Computed values

Compound; Space group; Theory; Cell volume (Z = 1) [Å³]; Volume per atom [Å³]
MgPbSrH6; P3m1; HSE06; 111.7; 12.41